## Pd2CuIn [P4/mmm]
DFT (PBEsol) results
unit cell volume: 59.80 Å³
number of atoms in the cell: 4
volume per atom: 14.95 Å³

## TiLi [P4/nmm, tetragonal]
rMS-RPBEl results
unit cell volume: 76.00 Å³
number of formula units Z: 2

## SrMgTe2 [Pnma, orthorhombic]
r²SCAN+rVV10 results
unit cell volume (Z = 4): 568.0 Å³
volume per atom: 35.50 Å³

## MgZrFe4 [F-43m]
EAM (force field) results
unit cell volume: 336.3 Å³
number of atoms in the cell: 24
volume per atom: 14.01 Å³

## InThNS2 [P4/nmm, tetragonal]
r2SCAN meta-GGA results
unit cell volume: 210.2 Å³
number of formula units Z: 2

## Rh7Al3 [C2/m, monoclinic]
r2SCAN meta-GGA results
unit cell volume: 272.6 Å³
number of formula units Z: 2
volume per atom: 13.63 Å³

## perovskite CsCaH3 [Pm-3m]
DFT (PBEsol) results
unit cell volume: 93.46 Å³
number of atoms in the cell: 5

## Ag15InAl16Te8S24 [P1, triclinic]
r²SCANh results
unit cell volume: 1504 Å³
number of atoms in the cell: 64

## CdZnSe2 [P3m1]
rSCAN results
unit cell volume: 102.4 Å³
number of atoms in the cell: 4
volume per atom: 25.59 Å³

## ZnO
PET-MAD-S 1.6 (machine-learned potential) results
unit cell volume (Z = 2): 47.21 Å³

## Mn3GaC2 [P63/mmc, hexagonal]
r2SCAN meta-GGA results
unit cell volume (12 atoms): 125.9 Å³
volume per atom: 10.49 Å³

## V2CO [Cmcm, orthorhombic]
r2SCAN meta-GGA results
unit cell volume (Z = 4): 146.2 Å³

## CO2 [P42/mnm, tetragonal]
HSE06+D3 results
remark: doubtful: two programs disagree under rVV10
unit cell volume (Z = 2): 90.97 Å³

## Ba4SrO4 [I4mm, tetragonal]
r2SCAN meta-GGA results
unit cell volume: 419.6 Å³
number of atoms in the cell: 18

## KH [Fm-3m, cubic]
AM05 results
unit cell volume (Z = 4): 183.7 Å³

## Pb2SeS [P4/mmm, tetragonal]
DFT (PBEsol) results
unit cell volume (4 atoms): 108.0 Å³

## In3BN4 [P3m1]
r²SCAN+rVV10 results
unit cell volume (8 atoms): 105.4 Å³
volume per atom: 13.18 Å³

## AgSb2F12 [P-1, triclinic]
HSE06+D3(BJ) results
unit cell volume (Z = 1): 220.1 Å³
volume per atom: 14.67 Å³

## CdInGaSe4 [P222, orthorhombic]
r2SCAN meta-GGA results
unit cell volume: 194.1 Å³
number of atoms in the cell: 7

## CuPtAg4 [C2/m, monoclinic]
PET-MAD-S 1.6 (machine-learned potential) results
unit cell volume (12 atoms): 192.7 Å³

## Nb3GaC [Cmcm, orthorhombic]
r2SCAN meta-GGA results
unit cell volume (20 atoms): 297.4 Å³

## B2 LuIr
DFT (PBE) results
unit cell volume: 38.06 Å³
number of formula units Z: 1

## Ta5Cr [P-3m1, trigonal]
SevenNet-0 (machine-learned potential) results
unit cell volume (6 atoms): 103.9 Å³
volume per atom: 17.31 Å³

## rock-salt BaSe [Fm-3m, cubic]
AM05 results
unit cell volume (Z = 4): 285.5 Å³

## HfN [F-43m, cubic]
DFT (PBE) results
unit cell volume (Z = 4): 117.1 Å³

## Ag2HgGeSe3S [Cm, monoclinic]
HSE06+D3 results
unit cell volume: 392.0 Å³
number of formula units Z: 2
volume per atom: 24.50 Å³

## Nb7B4C4 [Immm, orthorhombic]
r2SCAN meta-GGA results
unit cell volume: 327.9 Å³
number of atoms in the cell: 30

## Ga5PAs4 [I-4m2, tetragonal]
r2SCAN meta-GGA results
unit cell volume: 444.5 Å³
number of formula units Z: 2

## BaPb2F6 [Pnma, orthorhombic]
HSEsol results
unit cell volume: 585.0 Å³
number of formula units Z: 4

## Sr2PtBiN [P4/mmm]
r²SCAN+rVV10 results
unit cell volume (5 atoms): 123.6 Å³

## ZnAu2Al [P63/mmc, hexagonal]
DFT-LDA results
unit cell volume: 131.8 Å³
number of atoms in the cell: 8
volume per atom: 16.48 Å³

## K2LiScBr6 [I4/m, tetragonal]
r2SCAN meta-GGA results
unit cell volume: 591.6 Å³
number of atoms in the cell: 20